## NbN2F5 (space group #44)
r²SCAN+rVV10 results
formation energy relative to the convex hull: 61 meV/atom
energy of cohesion: 5.07 eV atom⁻¹
density: 2.80 g/cm³

## Ac2Pa2O7 (space group Fd-3m)
r2SCAN meta-GGA results
formation energy relative to the convex hull: 0.0 meV/atom
energy of cohesion: 7.40 eV atom⁻¹
density: 9.39 g/cm³
spin-orbit-corrected formation energy per atom: -3.805 eV atom⁻¹

## magnesium nickel oxide (Mg6NiO8) (space group #225)
r²SCAN+U results
formation energy relative to the convex hull: 0.0 meV/atom
density: 3.82 g/cm³

## HgGe4Br8 (space group #12)
r²SCAN+rVV10 results
formation energy relative to the convex hull: 58 meV/atom
energy of cohesion: 2.69 eV atom⁻¹
density: 4.64 g/cm³
spin-orbit-corrected formation energy per atom: -0.462 eV atom⁻¹

## calcium magnesium fluoride (CaMgF4) (space group #125)
r2SCAN meta-GGA results
formation energy relative to the convex hull: 55 meV/atom
energy of cohesion: 5.20 eV atom⁻¹
density: 3.17 g/cm³

## TlInGe2Br8 (space group P-1)
r²SCAN+rVV10 results
formation energy relative to the convex hull: 55 meV/atom
energy of cohesion: 2.82 eV atom⁻¹
density: 4.83 g/cm³
spin-orbit-corrected formation energy per atom: -0.717 eV atom⁻¹

## thallium yttrium neptunium selenide (Tl3Y3NpSe8) (space group #166)
r²SCAN+rVV10 results
formation energy relative to the convex hull: 22 meV/atom
energy of cohesion: 4.70 eV atom⁻¹
density: 6.38 g/cm³
spin-orbit-corrected formation energy per atom: -1.560 eV atom⁻¹

## C13H13NO2S (space group #2)
r²SCAN+rVV10 results
formation energy relative to the convex hull: 177 meV/atom
energy of cohesion: 4.97 eV atom⁻¹
density: 1.43 g/cm³